When HfCa<sub>2</sub>O<sub>4</sub> (Pbam) is calculated with r²SCAN, the elongation of the equilibrium shape is 1.26, the flatness of the equilibrium shape is 1.002, the share of the equilibrium shape on its main form of face is 32 %, the mean surface energy of the equilibrium shape is 1.22 J/m², the formation energy of a 5 nm particle is -3.396 eV per atom and the sphericity of the equilibrium shape is 0.92.